| Formula | Space group | Functional | Anisotropy constant K in r2SCAN [MJ/m³] | Anisotropy energy per magnetic atom in r2SCAN [meV] | Orbital moment of the most magnetic atom in r2SCAN [μB] |
|---|---|---|---|---|---|
| LiCuFe₂Te₄ | #121 | r2SCAN with spin-orbit coupling in second variation | -0.38 | -0.259 | 0.114 |